Computed values

- Np2LaK3Te6 (space group C2/m): r2SCAN+rVV10 nearest neighbours (Np–Te) 3.18 Å, nearest neighbours (La–Te) 3.23 Å, nearest neighbours (K–Te) 3.48 Å
- HfTiCr4 (space group Pmma), -3% uniaxial strain along [100]: r2SCAN volume 13.8 Å³ per atom
- GaCuPdBa (space group R3m): r2SCAN elastic constant (C11) 111 GPa, elastic constant (C12) 53.0 GPa, elastic constant (C13) 28.6 GPa, elastic constant (C33) 86.8 GPa, elastic constant (C44) 9.9 GPa, elastic constant (C14) -1.1 GPa
- Co3Fe3Cr2Mn3Si5 (space group R3m): OFR2 (remark: doubtful) density of states within about 0.4 eV of the Fermi level 0.517 states/eV per atom, spin polarisation near the Fermi level 75.83 %, largest spin moment on one atom 2.618 μB
- SnPtTe (space group P213): r2SCAN shear modulus 60.9 GPa, Young's modulus 153 GPa, Poisson ratio 0.26, density 10.5 g/cm³, hydrostatic bulk modulus 107 GPa, universal anisotropy index 0.14
- KCsSbF6 (space group P3m1): PBEsol (remark: without LO-TO splitting) highest zone-center phonon frequency 486 cm⁻¹
- beta-V2O5 (space group P21/m), +3% uniaxial strain along [010], other dimensions held: rev-vdW-DF2 hole mass (harmonic mean over directions) 2.497 m_e, energy relative to the unstrained cell 7.510 meV/atom, uniaxial stress, positive in tension 7.308 GPa
- PdNiCo14 (space group Amm2): r2SCAN states at the Fermi level 0.82 per eV per atom
- Ta2Zr3SiB8 (space group P-6m2): r2SCAN formation energy -0.90 eV per atom
- C19H13BrO2 (space group P21): r2SCAN+rVV10 energy above hull 194 meV/atom, cohesive energy 5.35 eV/atom, density 1.66 g/cm³
- stannite SnBeCu2S4, iron-on-tin substitution (Fe_Sn): r2SCAN with HSE06 band edges (remark: further charges may be stable) unpaired electrons (charge -1) 5
- c-Si, defect pair of a substitutional gallium impurity and a lattice vacancy (Ga_Si–V_Si): HSE06 net spin moment (charge +1) 0 μB, net spin moment (charge 0) 1 μB, net spin moment (charge -1) 2 μB
- NiAs-type MgTe (space group P63/mmc), In on Mg's site: r2SCAN+rVV10, against HSE06's band edges defect's donor level, below the conduction-band bottom 0.74 eV, defect's deepest level, from the nearer band edge 0.74 eV, peak of the defect's emission 0.51 eV, defect's classical barrier to capture 0.26 eV
- PtCaSi (space group P21/c): r2SCAN computed band gap 0.00 eV
- Ca2O2Cl3 (space group C2/m), -2% uniaxial strain parallel to [100]: r2SCAN density of states within about 0.2 eV of the Fermi level 0.644 states/eV per atom
- Ti5LaBa4O15 (space group C2/m): r2SCAN+U nearest neighbours (Ti–O) 1.98 Å, nearest neighbours (La–O) 2.72 Å, nearest neighbours (Ba–O) 2.78 Å
- TcRu3 (space group P63/mmc): r2SCAN resistivity times mean free path along worst axis 8.35 ×10⁻¹⁶ Ω m²
- La2Pd3PtGa2 (space group P3m1): r2SCAN (remark: metallic, and in good metals electrons carry most of the heat) bulk over shear modulus 2.99, longitudinal sound speed 3.85 km/s, transverse sound speed 1.85 km/s, mean sound speed 2.08 km/s, Debye temperature 226 K, minimum lattice thermal conductivity 0.56 W/(m K)
- Ba2ZnO3 (space group C2/c): r2SCAN electronic permittivity 3.89, ionic permittivity 11.6, refractive index 1.97, birefringence 0.023, reflectance below the gap 0.107, electronic polarisability 12.9 Å³ per formula unit
- TiS3 (space group P21/m), on the r2SCAN+rVV10 structure: r2SCAN+rVV10 with independent particles and HSE06's gap, where absorption reaches 1 per μm computed optical gap 1.63 eV [observed: band gap = 1.3 eV]
- P41212 SiO2(100) on R-3m KNdTe2(10-14): r2SCAN+rVV10 shortest distance across 2.13 Å
- Sr3ZnCoO6 (space group C2/c), neutral O vacancy, site 8f at 0.07 0.34 0.04, O-rich: r2SCAN+U change of net moment 2 μB
- R-3 MnTiO3(01-12) on I-42d ZnGeP2(100): r2SCAN+rVV10 with HSE06 band edges valence offset (film less substrate) -1.37 eV, conduction offset (film less substrate) 0.12 eV
- Nb12TaSb3 (space group Pmmm): r2SCAN formation energy -0.28 eV per atom